r2SCAN run on tetragonal AsY2 (P4/nmm) finished: unit cell volume (6 atoms) = 148.6 Å³
r2SCAN run on tetragonal Ru2Zr3 (P4/mmm) finished: conventional cell volume (Z = 2) = 184.2 Å³
PBE run on TiAlNb5Ru7 (Amm2) finished: unit cell volume = 433.3 Å³, number of atoms in the cell = 28
r2SCAN run on CdSnO3 (R3c) finished: volume of the conventional unit cell (hexagonal axes) = 371.7 Å³, number of formula units Z = 6, volume per atom = 12.39 Å³